formula & theory & work per unit area to separate the interface into two free surfaces [J/m^2] & closest atomic contact across the interface [angstrom] & interface dipole (ID) [eV] \\
\hline
SrCu2O2 (100)/4H SiC (11-20) & r2SCAN+rVV10 & 2.63 & 1.69 & -2.71 \\